Simulation summary

[r²SCAN+rVV10] CuLaSb₂(100) slab (space group P4/nmm), CuLaSb2-terminated, with CuLaSb2 beneath: change in distance of the outermost La atoms from the slab midplane on relaxation = -0.15 angstrom, change in distance of the outermost Cu atoms from the slab midplane on relaxation = -0.49 angstrom
[DFT-r2SCAN] BaVO₅SeF(010) slab (space group Pbca), F-terminated, with Ba beneath: change in distance of the outermost F atoms from the slab midplane on relaxation = -0.01 angstrom